First-principles data

Within r2SCAN+rVV10, monoclinic NbSe2Br2 (space group C2/m) (300 K) is found to have a median free path ℓ of the phonons that carry heat of 48 nm, a median phonon group velocity (heat-carrying modes) of 2.2 km/s and a thermal-conductivity-weighted median phonon lifetime of 19 ps.

tetragonal Rb4MnS4 (space group P42/nmc) was studied in r2SCAN+rVV10, where its electron occupation of the 4p subshell per rubidium atom equals 6.0, its Rb 4p-band center vs. EF (occupied states) equals -11.23 eV, its electron occupation of the 3d subshell per manganese atom equals 5.3, its Mn 3d-band center vs. EF (occupied states) equals -3.33 eV, its electron occupation of the 3p subshell per sulfur atom equals 5.0 and its S 3p-band center vs. EF (occupied states) equals -2.23 eV.

Ca2IrRhAg (space group Cm) was studied in r2SCAN+SOC, where its cell volume per atom equals 21.2 Å³ per atom.

Within HSE06 hybrid DFT, a substitutionally disordered alloy of Hg0.743Zn0.257Te (space group F-43m) is found to have a theoretical bandgap energy of 0.47 eV.

Within r2SCAN+rVV10, orthorhombic Y5BiSb4 (space group Immm) is found to have a D(EF) of 0.11 per eV per atom.

hexagonal CoPd5 (space group P-62m) (under biaxial strain of +2.25% in the (10-10) plane) was studied in optB88-vdW+SOC, where its density of states N(E) averaged over approximately EF ± 0.2 eV equals 1.468 states/eV per atom, its largest atomic spin magnetic moment equals 2.136 μB and its largest magnitude of the atomic orbital moment μL equals 0.128 μB.

Within r2SCAN meta-GGA, hexagonal SrMgGe (space group P-62m) is found to have a mean Bader effective charge QB of Sr of 1.30 e, a mean Bader effective charge QB of Mg of 1.35 e and a mean Bader effective charge QB of Ge of -2.65 e.

Mg3Ni3P4 (space group P-43m) was studied in r2SCAN meta-GGA, where its E_form equals -0.47 eV/atom.

tetragonal ZrTi2S(120) surface (space group P42/n) was studied in r2SCAN meta-GGA, where its surface energy equals 1.68 J/m^2.

trigonal BiNiAtO6 (space group P-31c) was studied in r2SCAN+U, where its absolute value of the spin moment μS at the Ni site (SOC included) equals 1.68 μB.

Within OFR2, Ta2NbRu (space group P4/mmm) (-2.25% biaxial strain in the (100) plane) is found to have a cell volume per atom of 16.1 Å³ per atom.

Within rev-vdW-DF2, the (010) surface of HfNiP (space group Pnma) (3.7 Å film) (remark: doubtful: it includes the strain energy of another functional's geometry) is found to have a surface energy of 2.26 J/m^2.